Simulation summary

[r2SCAN] Mg4As3 (space group I-43d): states at the Fermi level = 0.83 per eV per atom
[r2SCAN] RuPt2 (space group Immm, no. 71): nearest neighbours (Pt–Pt) = 2.71 Å, nearest neighbours (Ru–Pt) = 2.74 Å
[PET-OMAD-S (machine-learned potential)] Zr2S (space group P63/mmc, no. 194), uniaxially strained by +0.75% along [0001]: energy relative to the unstrained cell = 0.505 meV/atom, uniaxial stress, positive in tension = 1.146 GPa
[r2SCAN] CdPtO2(OH)2 (space group C2/m, no. 12): calculated band gap = 2.11 eV